First-principles data

r2SCAN run on NaSrPd6Si in F-43m, (110) surface finished: work function = 3.81 eV
r²SCAN+rVV10 run on HoZrSb in I4/mmm, (001) surface, ending in Ho over Sb finished: work function = 2.60 eV
r2SCAN run on VLiSi₂O₆ pyroxene (001) surface, 7.4 Å slab finished: work function = 5.22 eV
r²SCAN+rVV10 run on Sn₂MgSb₂ (0001) surface in R-3m, rhombohedral finished: work function = 4.21 eV